Computed values

According to r2SCAN+SOC, ZnRhF6 (zinc rhodium fluoride) in No. 148 has a net spin moment of 0.12 Bohr magnetons per atom.

At the r2SCAN+U+rVV10 level, Cs2MnCl6 in Fm-3m shows a net spin moment of 0.00 Bohr magnetons per atom.

At the r2SCAN level, intermetallic MgAg3Ga2 in No. 59 shows a net spin moment of 0.00 Bohr magnetons per atom.

According to r2SCAN, intermetallic Fe8Co in No. 148 has a net spin moment of 2.56 Bohr magnetons per atom.

At the r2SCAN+rVV10 level, CsBr2Cl6 in No. 15 shows a net spin moment of 0.00 Bohr magnetons per atom.

At the PBEsol level, a (100) film of Nb4SiBi2 (about 10 Å thick (on the ordered crystal's own axes), with V for the outermost Nb) shows a net spin moment of 0.06 Bohr magnetons per atom.

At the r2SCAN+rVV10 level, TaSe2 in P-3 shows a net spin moment of 0.00 Bohr magnetons per atom.

At the r2SCAN level, Fe2VSe4 in C2/m shows a net spin moment of 0.00 Bohr magnetons per atom.

At the HSE06 level, intermetallic NpSn3 in No. 123 ((100) biaxial strain, ε = +1.5%) shows a net spin moment of 0.00 Bohr magnetons per atom.

At the PBEsol+SOC level, BaLaFeTaO6 in No. 82 shows a net spin moment of 0.40 Bohr magnetons per atom.

At the r2SCAN level, Gd4Zr3O12 (gadolinium zirconium oxide) in No. 1 shows a net spin moment of 0.00 Bohr magnetons per atom.

At the r2SCAN level, intermetallic CoAl2 in No. 139 shows a net spin moment of 0.33 Bohr magnetons per atom.